Calculated properties

When SrGe₂S₃ [P3̄m1] is calculated with r2SCAN, the unit-cell volume (Z = 1) is 135.0 Å³. When MgSnO₃ [Cmcm] is calculated with r2SCAN, the unit cell volume (Z = 4) is 216.3 Å³ and the volume per atom is 10.82 Å³.